Task: estimate the r2SCAN+rVV10 result for the (110) surface plane of ordered AgGaTe<sub>1.5</sub>S<sub>0.5</sub> in #5 (Ag termination above Te, from the bulk band edges).
Answer: E<sub>vac</sub> − E<sub>VBM</sub> 5.08 eV